DFT results

| Crystal | Symmetry | Functional | Result |
|---|---|---|---|
| CeAuCd | P-62m | r²SCAN | net magnetization 0.19 T; P(E_F) 14 % |
| Co6FeMn | Amm2, no. 38 | r²SCAN | net magnetization 2.27 T; P(E_F) -59 % |
| Al6Fe6La | Immm, no. 71 | r²SCAN | net magnetization 0.79 T; P(E_F) -11 % |
| AlGaCuMn | Pmmm, no. 47 | r²SCAN | net magnetization 0.64 T; P(E_F) -26 % |
| UPb2Cs3S6 | C2/m, no. 12 | r²SCAN+rVV10 | net magnetization 0.032 T |
| SrCaNiF6 | P-31c | r²SCAN+U | net magnetization 0.17 T |
| PtRh2MgB | P4/mmm, no. 123 | r²SCAN | net magnetization 0.067 T; P(E_F) 3 % |
| VRaF6 | C2/m, no. 12 | r²SCAN+U | net magnetization 0.098 T |
| Cu2RhFe | I-4m2, no. 119 | r²SCAN | net magnetization 0.93 T; P(E_F) -39 % |
| Ga4NiFeSc2 | Amm2, no. 38 | r²SCAN | net magnetization 0.20 T; P(E_F) -26 % |
| Mg10FeO11 | P-1 | r²SCAN+U | net magnetization 0.23 T |
| PuK5O6 | C2/m, no. 12 | r²SCAN | net magnetization 0.055 T |